With DFT-r2SCAN, we obtain for monoclinic NbZr2Se4 [C2/m] a free-carrier plasma frequency of 2.55 eV, an rms electron group velocity at EF of 4.13 ×10⁵ m/s, a ρ·λ of 32.3 ×10⁻¹⁶ Ω m², an ωp,min of 1.89 eV, a maximum plasma energy ħω_p of 2.87 eV and a ρλ along the most favorable axis of 25.6 ×10⁻¹⁶ Ω m².

Calculations on Ra2YCo3O7 [P2/m] with r2SCAN+U yield a free-carrier plasma frequency of 2.12 eV, an rms electron group velocity at EF of 5.98 ×10⁵ m/s, a ρ·λ of 65.5 ×10⁻¹⁶ Ω m², an ωp,min of 0.07 eV, a maximum plasma energy ħω_p of 3.05 eV and a ρλ along the most favorable axis of 31.8 ×10⁻¹⁶ Ω m².

With DFT-r2SCAN, we obtain for orthorhombic In5Ru6Nb [Cmmm] a free-carrier plasma frequency of 4.11 eV, an rms electron group velocity at EF of 4.23 ×10⁵ m/s, a ρ·λ of 13.4 ×10⁻¹⁶ Ω m², an ωp,min of 3.66 eV, a maximum plasma energy ħω_p of 4.73 eV and a ρλ along the most favorable axis of 10.7 ×10⁻¹⁶ Ω m².

With DFT-r2SCAN, we obtain for tetragonal BiSn3Pd4Ca2 [P-4m2] a free-carrier plasma frequency of 4.77 eV, an rms electron group velocity at EF of 6.79 ×10⁵ m/s, a ρ·λ of 15.2 ×10⁻¹⁶ Ω m², an ωp,min of 2.90 eV, a maximum plasma energy ħω_p of 5.48 eV and a ρλ along the most favorable axis of 11.5 ×10⁻¹⁶ Ω m².

Calculations on tetragonal AlAg2MgSr [I-4m2] with DFT-r2SCAN yield a free-carrier plasma frequency of 5.60 eV, an rms electron group velocity at EF of 7.15 ×10⁵ m/s, a ρ·λ of 12.5 ×10⁻¹⁶ Ω m², an ωp,min of 4.42 eV, a maximum plasma energy ħω_p of 6.11 eV and a ρλ along the most favorable axis of 10.4 ×10⁻¹⁶ Ω m².

With DFT-r2SCAN, we obtain for monoclinic V2MnTe4 [C2/m] a free-carrier plasma frequency of 0.99 eV, an rms electron group velocity at EF of 1.85 ×10⁵ m/s, a ρ·λ of 112 ×10⁻¹⁶ Ω m², an ωp,min of 0.60 eV, a maximum plasma energy ħω_p of 1.27 eV and a ρλ along the most favorable axis of 77.4 ×10⁻¹⁶ Ω m².

Calculations on tetragonal W4SiB [P4/mcc] with DFT-r2SCAN yield a free-carrier plasma frequency of 5.20 eV, an rms electron group velocity at EF of 5.31 ×10⁵ m/s, a ρ·λ of 10.3 ×10⁻¹⁶ Ω m², an ωp,min of 4.24 eV, a maximum plasma energy ħω_p of 6.71 eV and a ρλ along the most favorable axis of 6.17 ×10⁻¹⁶ Ω m².

With DFT-r2SCAN, we obtain for tetragonal VZrP [P4/nmm] a free-carrier plasma frequency of 3.66 eV, an rms electron group velocity at EF of 3.56 ×10⁵ m/s, a ρ·λ of 14.0 ×10⁻¹⁶ Ω m², an ωp,min of 2.88 eV, a maximum plasma energy ħω_p of 3.99 eV and a ρλ along the most favorable axis of 12.0 ×10⁻¹⁶ Ω m².

Calculations on Cu5AuZn7 [Imm2] with DFT-r2SCAN yield a free-carrier plasma frequency of 6.10 eV, an rms electron group velocity at EF of 9.01 ×10⁵ m/s, a ρ·λ of 12.4 ×10⁻¹⁶ Ω m², an ωp,min of 5.73 eV, a maximum plasma energy ħω_p of 6.28 eV and a ρλ along the most favorable axis of 11.7 ×10⁻¹⁶ Ω m².

With DFT-r2SCAN, we obtain for tetragonal PtRh3Ca2As4 [P-4m2] a free-carrier plasma frequency of 3.78 eV, an rms electron group velocity at EF of 4.22 ×10⁵ m/s, a ρ·λ of 15.7 ×10⁻¹⁶ Ω m², an ωp,min of 1.93 eV, a maximum plasma energy ħω_p of 4.42 eV and a ρλ along the most favorable axis of 11.5 ×10⁻¹⁶ Ω m².

With DFT-r2SCAN, we obtain for La6Ir3Au2 [C2/m] a free-carrier plasma frequency of 2.24 eV, an rms electron group velocity at EF of 3.34 ×10⁵ m/s, a ρ·λ of 35.2 ×10⁻¹⁶ Ω m², an ωp,min of 1.96 eV, a maximum plasma energy ħω_p of 2.42 eV and a ρλ along the most favorable axis of 29.0 ×10⁻¹⁶ Ω m².

With DFT-r2SCAN, we obtain for monoclinic Rh3HfSi2 [C2/m] a free-carrier plasma frequency of 2.73 eV, an rms electron group velocity at EF of 2.98 ×10⁵ m/s, a ρ·λ of 21.2 ×10⁻¹⁶ Ω m², an ωp,min of 1.84 eV, a maximum plasma energy ħω_p of 3.14 eV and a ρλ along the most favorable axis of 16.2 ×10⁻¹⁶ Ω m².

Calculations on Ti2Ni2PtCuAl2 [P-4m2] with DFT-r2SCAN yield a free-carrier plasma frequency of 3.78 eV, an rms electron group velocity at EF of 3.64 ×10⁵ m/s, a ρ·λ of 13.0 ×10⁻¹⁶ Ω m², an ωp,min of 3.69 eV, a maximum plasma energy ħω_p of 3.97 eV and a ρλ along the most favorable axis of 12.3 ×10⁻¹⁶ Ω m².

Calculations on SrAu2In [R-3m] with DFT-r2SCAN yield a free-carrier plasma frequency of 6.44 eV, an rms electron group velocity at EF of 9.77 ×10⁵ m/s, a ρ·λ of 12.1 ×10⁻¹⁶ Ω m², an ωp,min of 4.20 eV, a maximum plasma energy ħω_p of 7.31 eV and a ρλ along the most favorable axis of 9.89 ×10⁻¹⁶ Ω m².

With DFT-r2SCAN, we obtain for Au2GaGe [R3m] a free-carrier plasma frequency of 7.52 eV, an rms electron group velocity at EF of 10.4 ×10⁵ m/s, a ρ·λ of 9.42 ×10⁻¹⁶ Ω m², an ωp,min of 7.21 eV, a maximum plasma energy ħω_p of 7.67 eV and a ρλ along the most favorable axis of 9.19 ×10⁻¹⁶ Ω m².

Calculations on monoclinic In2Cu2Ca [C2/m] with DFT-r2SCAN yield a free-carrier plasma frequency of 5.56 eV, an rms electron group velocity at EF of 7.28 ×10⁵ m/s, a ρ·λ of 12.5 ×10⁻¹⁶ Ω m², an ωp,min of 5.16 eV, a maximum plasma energy ħω_p of 5.92 eV and a ρλ along the most favorable axis of 11.2 ×10⁻¹⁶ Ω m².